DFT results

| compound | space group | theory | remark | result |
|---|---|---|---|---|
| Cs2GeBr6 | Fm-3m | PBE | - | net moment per formula unit 0.00 μB |
| HgIn3C2 | Pmma | r²SCAN | - | magnetic moment per formula unit 0.00 μB |
| MnAuSb | P4/nmm | r²SCAN | - | total spin moment 0.00 μB/formula unit |
| sodium tetratitanate | P21/m | r2SCAN+rVV10 | - | magnetic moment per formula unit 0.00 μB |
| Ti3ZnN | P4/mbm | r²SCAN | - | total spin moment per formula unit 0.00 μB |
| Zr5Sn3Se | P63/mcm | r²SCAN | - | net moment 0.00 μB per formula unit |
| Sc2Co2Zn | C2/c | r²SCAN | - | net moment per formula unit 0.00 μB |
| CeAc2NiO6 | C2/m | r2SCAN+U | - | net moment 0.00 μB per formula unit |
| Cu2ZrSe3 | C2/m | r2SCAN+rVV10 | - | total magnetic moment per formula unit 0.00 μB |
| montroydite (mercuric oxide) | - | r2SCAN+rVV10 | - | magnetic moment per formula unit 0.00 μB |
| zirconium tungstate | P-3m1 | r2SCAN+rVV10 | - | total magnetic moment per formula unit 0.00 μB |
| CsSr3Ge4 | Pmmn | r²SCAN | - | total spin moment per formula unit 0.00 μB |
| CrSe | Cmcm | LDA | another spin order may be lower | magnetic moment 3.85 μB per formula unit |
| Ni4GaGe3 | Cm | r²SCAN | - | magnetic moment 0.00 μB/formula unit |
| CsFe12Si16O48 | P1 | r2SCAN+U+rVV10 | - | net magnetic moment per formula unit 1.00 μB |
| NiRh4Ge2 | Pnma | r²SCAN | - | total magnetic moment per formula unit 0.00 μB |
| Pd5AuSn2 | Pbam | r²SCAN | - | net magnetic moment per formula unit 0.00 μB |
| Ru2AlSb | Fm-3m | r²SCAN | - | magnetic moment 0.00 μB/formula unit |
| Ca2Pt2O5 | P21/m | r²SCAN | - | total magnetic moment per formula unit 0.00 μB |
| Co2PtPd | Cmmm | PBE | - | total magnetic moment 4.50 μB per formula unit |
| Ca2FeMoO6 | P21/c | r2SCAN+U | - | magnetic moment per formula unit 0.00 μB |
| ReRhIr2 | Cmcm | r²SCAN | - | total magnetic moment 0.00 μB/formula unit |
| Ca6Bi2S9 | C2/c | r²SCAN | - | magnetic moment 0.00 μB/formula unit |
| rhodium vanadate | P2/c | r²SCAN | - | net magnetic moment 0.00 μB per formula unit |